Computed values

## palladosilicide (palladium silicide)
PBEsol results
volume of the unit cell: 124.8 Å³
number of formula units Z: 3

## trigonal magnesium cadmium sulfide (MgCdS₂) (space group P3m1, no. 156)
PET-OMat-S (machine-learned potential) results
volume of the unit cell: 98.45 Å³
number of formula units Z: 1
volume per atom: 24.61 Å³

## rock-salt scandium bismuthide (space group Fm3̄m, no. 225)
PBE results
volume of the unit cell (Z = 4): 219.5 Å³
volume per atom: 27.43 Å³

## rhombohedral rubidium indium zirconium bromide (RbInZrBr₆) (space group R3, no. 146)
r2SCAN+rVV10 results
volume of the unit cell (hexagonal axes, 27 atoms): 880.7 Å³
volume per atom: 32.62 Å³

## orthorhombic Zr₄SiGe₃Te₂Se₂ (space group Fmm2, no. 42)
PBEsol results
volume of the unit cell: 955.1 Å³
number of atoms in the cell: 48

## telluronevskite (Bi3TeSe2) (space group P-3m1)
r2SCAN+D4 results
volume of the unit cell (Z = 2): 383.5 Å³

## BaMgBiBr (space group R-3m)
HSE06 results
volume of the unit cell (hexagonal axes): 872.6 Å³
number of atoms in the cell: 24
volume per atom: 36.36 Å³

## Ni3AlSn (space group P63/mmc)
r²SCAN results
volume of the unit cell (10 atoms): 138.2 Å³

## hexagonal Nb₄CAs₃ (space group P6₃/mmc, no. 194)
r²SCAN results
volume of the unit cell (Z = 2): 255.4 Å³

## orthorhombic thallium copper tin telluride (Tl₂Cu₂SnTe₄) (space group Fmm2, no. 42)
HSE06 results
volume of the unit cell (Z = 4): 1058 Å³
volume per atom: 29.39 Å³

## triclinic CuMg₃₁Ti₇NbN₃₂ (space group P1, no. 1)
r2SCANh results
volume of the unit cell (Z = 1): 853.2 Å³

## orthorhombic Zr₄N₄At₃I (space group Fmm2, no. 42)
r2SCAN+D3(BJ) results
volume of the unit cell (48 atoms): 1203 Å³

## cubic barium rhodium niobium oxide (Ba₂RhNbO₆) (space group Fm3̄m, no. 225)
HSE06 results
volume of the unit cell (Z = 4): 524.0 Å³

## MnNi2CoB2 (space group Cm)
PET-OMat-S (machine-learned potential) results
volume of the unit cell (Z = 2): 107.6 Å³

## rhombohedral B₂NP (space group R3m, no. 160)
PET-OMat-S (machine-learned potential) results
volume of the unit cell (hexagonal axes): 210.1 Å³
number of atoms in the cell: 24

## fcc nickel
r²SCAN results
volume of the unit cell (4 atoms): 42.12 Å³